Calculated properties

Task: estimate the r2SCAN result for NaGdTiO4 (P4/nmm, #129).
Answer: electrons per atom (filled shells, Gd 5d) 1.2, band centre from the valence band top (filled shells, Gd 5d) -2.21 eV, electrons per atom (filled shells, Gd 4f) 7.1, band centre from the valence band top (filled shells, Gd 4f) -2.31 eV, electrons per atom (filled shells, Ti 3d) 2.0 and band centre from the valence band top (filled shells, Ti 3d) -3.19 eV

Q: What does r2SCAN give for ScMnGe (P-62m, #189)?
A: The electrons per atom (filled shells, Ge 4p) is 3.6 and the band centre from the Fermi level (filled shells, Ge 4p) is -3.10 eV.

Q: What does r2SCAN+rVV10 give for KBaAg2Te4 (I4mm)?
A: The electrons per atom (filled shells, K 3p) is 6.0, the band centre from the Fermi level (filled shells, K 3p) is -13.98 eV, the electrons per atom (filled shells, Ag 4d) is 9.9, the band centre from the Fermi level (filled shells, Ag 4d) is -4.03 eV, the electrons per atom (filled shells, Ba 5p) is 6.0 and the band centre from the Fermi level (filled shells, Ba 5p) is -13.39 eV.

Task: estimate the r2SCAN+rVV10 result for C11H12ClNO3 (P-1, #2).
Answer: electrons per atom (filled shells, N 2p) 1.8, band centre from the valence band top (filled shells, N 2p) -7.60 eV, electrons per atom (filled shells, Cl 3p) 5.2 and band centre from the valence band top (filled shells, Cl 3p) -2.07 eV

Q: What does r2SCAN give for YRhAs (Pnma)?
A: The electrons per atom (filled shells, As 4p) is 3.7 and the band centre from the Fermi level (filled shells, As 4p) is -4.04 eV.

Task: estimate the r2SCAN result for Mg3N2 (magnesium nitride) (R-3c, #167).
Answer: electrons per atom (filled shells, N 2p) 5.0 and band centre from the valence band top (filled shells, N 2p) -1.65 eV

Task: estimate the r2SCAN result for AgMgRhF6 (P-31c, #163).
Answer: electrons per atom (filled shells, Ag 4d) 9.9, band centre from the valence band top (filled shells, Ag 4d) -0.89 eV, electrons per atom (filled shells, Rh 4d) 7.1, band centre from the valence band top (filled shells, Rh 4d) -2.14 eV, electrons per atom (filled shells, F 2p) 5.7 and band centre from the valence band top (filled shells, F 2p) -4.76 eV

Q: What does r2SCAN give for MnPd7Sb2As2 (I4/mmm, #139)?
A: The electrons per atom (filled shells, Sb 5p) is 3.1, the band centre from the Fermi level (filled shells, Sb 5p) is -3.24 eV, the electrons per atom (filled shells, As 4s) is 1.7, the band centre from the Fermi level (filled shells, As 4s) is -11.36 eV, the electrons per atom (filled shells, As 4p) is 3.4 and the band centre from the Fermi level (filled shells, As 4p) is -3.74 eV.

Task: estimate the r2SCAN result for CoIn3 (Pnma, #62).
Answer: electrons per atom (filled shells, Co 3d) 8.0, band centre from the Fermi level (filled shells, Co 3d) -1.60 eV, electrons per atom (filled shells, In 5s) 1.1, band centre from the Fermi level (filled shells, In 5s) -5.47 eV, electrons per atom (filled shells, In 5p) 2.0 and band centre from the Fermi level (filled shells, In 5p) -3.74 eV

Q: What does r2SCAN give for La2ZnSn (P21/m, #11)?
A: The electrons per atom (filled shells, Sn 5s) is 1.4, the band centre from the Fermi level (filled shells, Sn 5s) is -7.17 eV, the electrons per atom (filled shells, Sn 5p) is 3.2 and the band centre from the Fermi level (filled shells, Sn 5p) is -1.74 eV.

Task: estimate the r2SCAN result for NaYCu2Sb2 (P-3m1, #164).
Answer: electrons per atom (filled shells, Y 4d) 2.1, band centre from the Fermi level (filled shells, Y 4d) -2.92 eV, electrons per atom (filled shells, Cu 3d) 9.8, band centre from the Fermi level (filled shells, Cu 3d) -3.27 eV, electrons per atom (filled shells, Sb 5s) 1.6 and band centre from the Fermi level (filled shells, Sb 5s) -9.89 eV

Q: What does r2SCAN give for La3NiRh2In2Sn (Amm2)?
A: The electrons per atom (filled shells, Rh 4d) is 8.4, the band centre from the Fermi level (filled shells, Rh 4d) is -2.14 eV, the electrons per atom (filled shells, In 5s) is 1.2, the band centre from the Fermi level (filled shells, In 5s) is -5.56 eV, the electrons per atom (filled shells, In 5p) is 2.1 and the band centre from the Fermi level (filled shells, In 5p) is -2.34 eV.